Simulation summary

We ran DFT-r2SCAN on ordered Zr0.6Ti0.4 (No. 15) and found that its single-crystal elastic constant C44 is 32.6 GPa, its single-crystal elastic constant C55 is 36.2 GPa, its single-crystal elastic constant C66 is 42.1 GPa, its single-crystal elastic constant C15 is 1.5 GPa, its single-crystal elastic constant C25 is -2.8 GPa and its single-crystal elastic constant C35 is -0.7 GPa.
We ran SevenNet-l3i5 (machine-learned potential) on Li2AuI (Fm-3m) and found that its C11 is 41.32 GPa, its C12 is 9.84 GPa and its C44 is -13.61 GPa.